Simulation summary

rVV10 run on trigonal Ge₂Sb₂Te₅ finished: unit cell volume = 284.4 Å³, number of atoms in the cell = 9, volume per atom = 31.60 Å³